{"compound": "monoclinic Ti2Sn2SSe7", "space_group": "Cm, no. 8", "system": "free-standing 2D crystal, 2 layers", "method": "r2SCAN", "electronic DOS in a window of about ±0.2 eV centered on the Fermi energy [states/eV per atom]": 0.184}
{"compound": "Hf2CSe MAX phase", "method": "r2SCAN", "shear elastic modulus [GPa]": 120, "Young's modulus E [GPa]": 292, "Poisson's ratio ν": 0.21, "crystallographic density Dx [g cm⁻³]": 11.7, "bulk modulus [GPa]": 169, "universal anisotropic index": 0.05}
{"compound": "monoclinic Cu2Ti3O8", "space_group": "C2/m, no. 12", "method": "r2SCAN", "pressure derivative of the band gap [meV/GPa]": -24.1, "theoretical derivative of the band gap with respect to ln V [eV]": 3.13, "theoretical dE_g^dir/d ln V [eV]": 2.56, "logarithmic volume derivative of the magnetic moment": 0.03, "bulk modulus [GPa]": 130}
{"compound": "zinc telluride", "system": "+0.75% biaxial strain in the (111) plane", "method": "WC", "theoretical band gap [eV]": 1.00, "lab value": "unstrained ZnTe (cubic, F-43m): band gap 2.26 eV (300 K)"}
{"compound": "monoclinic CsRbSiSe2S", "space_group": "C2/m, no. 12", "method": "r²SCAN+rVV10", "energy separation ΔE to the next valence band [eV]": 0.00}
{"compound": "tetragonal SrAu2Ga2", "space_group": "I4/mmm, no. 139", "method": "r2SCAN", "4d-projected local density of states at the Fermi level per eV per strontium atom": 0.58, "5d-projected local density of states at the Fermi level per eV per gold atom": 0.11, "4s-projected local density of states at the Fermi level per eV per gallium atom": 0.067, "4p-projected local density of states at the Fermi level per eV per gallium atom": 0.58}
{"compound": "triclinic Tm3CuO6", "space_group": "P-1, no. 2", "method": "r2SCAN", "density-of-states mass of conduction electrons [m_0]": 2.6, "conduction-band effective DOS at 300 K [cm⁻³]": 1e+20, "ΔE to next CB [eV]": 4.71, "valence-band hole effective mass [m_0]": 1.5, "density-of-states mass md* for holes [m_0]": 6.2, "effective valence band density of states (300 K) [cm⁻³]": 3.9e+20}
{"compound": "tetragonal Y3Ag", "space_group": "P4/mmm, no. 123", "method": "r2SCAN", "resistivity × MFP, worst axis [×10⁻¹⁶ Ω m²]": 37.7, "current spin polarisation P [%]": -20}
{"compound": "ScHfIr6", "space_group": "P4/mmm", "method": "r2SCAN", "ΔEf [eV/atom]": -0.75}
{"compound": "monoclinic RhPt", "space_group": "C2/m, no. 12", "method": "r2SCAN", "4d-projected local density of states at the Fermi level per eV per rhodium atom": 1.94, "5d-projected local density of states at the Fermi level per eV per platinum atom": 1.23}
{"compound": "orthorhombic BaYAgTe2Se", "space_group": "Cmcm, no. 63", "method": "r²SCAN+rVV10", "shear elastic modulus [GPa]": 26.5, "Young's modulus E [GPa]": 66.7, "Poisson's ratio ν": 0.26, "crystallographic density Dx [g cm⁻³]": 6.16, "bulk modulus [GPa]": 45.2, "universal anisotropic index": 0.18}
{"compound": "C26H30N2NiO4P2S4", "space_group": "P-1", "method": "r²SCAN+rVV10", "C 2p orbital occupancy per atom": 2.8, "carbon 2p band centre (filled states only, valence band top at zero) [eV]": -5.84, "P 3p orbital occupancy per atom": 1.7, "phosphorus 3p band centre (filled states only, valence band top at zero) [eV]": -5.73, "O 2p orbital occupancy per atom": 4.3, "oxygen 2p band centre (filled states only, valence band top at zero) [eV]": -5.32}
{"compound": "trigonal Zn6CAs2", "space_group": "P-31m, no. 162", "system": "at 10 GPa", "method": "r2SCAN", "electronic DOS in a window of about ±0.2 eV centered on the Fermi energy [states/eV per atom]": 0.161}
{"compound": "Y2Ni3Al5", "space_group": "Cmc21", "method": "r2SCAN", "unscreened Drude ħω_p [eV]": 3.42, "minimum unscreened ħω_p over polarizations [eV]": 1.64, "lowest bulk plasmon energy [eV]": 15.58, "solar absorptance αs (opaque) [%]": 41, "visible light transmittance of a 10 nm film [%]": 25, "energy width ΔE of the hyperbolic window [eV]": 0.00}
{"compound": "YPtBi", "space_group": "F-43m", "method": "r²SCAN+rVV10", "Bi 6p orbital occupancy per atom": 3.6, "mean energy of the filled bismuth 6p states measured from the Fermi level [eV]": -3.46}
{"compound": "In0.3125Ga0.6875As0.3125Sb0.6875/GaSb heterostructure, strained to GaSb (001)", "method": "HSE06 + spin-orbit coupling", "ΔEv (In0.3125Ga0.6875As0.3125Sb0.6875 relative to GaSb) [eV]": -0.100, "theoretical band gap Eg of GaSb [eV]": 0.589}